Calculated properties

PBEsol run on NbMnIn (P63/mmc) finished: average volume per atom = 16.6 Å³ per atom
r2SCAN+rVV10 run on ordered Na0.5Li1.5SrS2 (P4/nmm) finished: net magnetic moment μ = 0.00 μ_B/atom
r2SCAN+U run on Na2UO2(BO3) (Cmcm), (001) slab, a half-occupied layer of Na termination above O, from the bulk band edges finished: VBM depth below vacuum = 3.84 eV
r²SCAN run on Sc2Rh5Ir (Pbam) finished: bandwidth of hyperbolic dispersion = 0.00 eV, mean interband ε″ (800–2500 nm) = 63
r²SCAN run on SrPdPtIn5 (Imm2) finished: density of states at the Fermi energy = 0.28 per eV per atom
HSE06 run on CoPd3O6 (Cmmm) finished: calculated band gap = 1.27 eV
r2SCAN+SOC run on Pd3Bi2S2 (I213) (remark: The undoped crystal's own electrons and holes change the coefficient by 10 μV/K or more up to 10²¹ per cm³ at 300 K, up to 10²¹ at 600 K and up to 10²¹ at 900 K, and the second set's often at heavier doping and lower temperature too. Those values, of which some even have their sign reversed, hang on the overlap, and on giving electrons and holes the same relaxation time. r2SCAN can close a real gap) finished: intrinsic σ/τ at 300 K = 150 ×10¹⁸ per Ω m s, intrinsic σ/τ at 600 K = 150 ×10¹⁸ per Ω m s, intrinsic σ/τ at 900 K = 150 ×10¹⁸ per Ω m s
r²SCAN run on SrCa2Cu6 (P6/mmm) finished: Sr 4d PDOS at E_F (states/eV/Sr atom) = 0.45, Ca 3d PDOS at E_F (states/eV/Ca atom) = 0.33, Cu 3d PDOS at E_F (states/eV/Cu atom) = 0.062
r²SCAN run on BaPtGe3 (I4mm) finished: rms displacement of Ba along c at 298 K = 0.084 Å, u_rms of Ba perpendicular to c at 298 K = 0.085 Å, rms displacement of Pt along c at 298 K = 0.076 Å, u_rms of Pt perpendicular to c at 298 K = 0.076 Å, rms displacement of Ge along c at 298 K = 0.082 Å, u_rms of Ge perpendicular to c at 298 K = 0.090 Å
r²SCAN run on Mn2P2S7 (C2) finished: V_zz(Mn) = 2.78 ×10²¹ V/m², EFG asymmetry (Mn) = 0.86, magnitude of C_Q(Mn) = 22.2 MHz, highest-frequency Mn NQR line = 6.01 MHz, V_zz(P) = -3.04 ×10²¹ V/m², EFG asymmetry (P) = 0.81
r2SCAN+rVV10 run on beta-zirconium nitride bromide, temperature: 300 K finished: median velocity of phonons carrying heat along the worst-conducting direction = 1.6 km/s, median lifetime of heat-carrying phonons along the direction of lowest thermal conductivity = 79 ps
r²SCAN run on ordered Ba0.25Sr0.75 (P2/m) finished: volume dependence of the magnetic moment, ∂ln m/∂ln V = 0.83, bulk modulus = 10.7 GPa
r²SCAN run on niobium(III) oxide (R-3) finished: average on-site force constant of Nb = 403 N/m, average on-site force constant of O = 197 N/m
r²SCAN run on SrZnV2O7 (P21/c), temperature: 300 K finished: a-axis lattice thermal conductivity = 1.8 W/(m·K), κ_lat (b axis) = 2.5 W/(m·K), κ_lat (c axis) = 1.8 W/(m·K)
r²SCAN run on VMoCoAgZnSi (P1) (remark: the magnetic order is undecided) finished: net magnetic moment μ = 0.00 μ_B/atom
PET-MAD-S 1.6+D3(BJ) (machine-learned potential) run on FrCsPtH2 (P4/mmm) finished: E_form = -0.36 eV atom⁻¹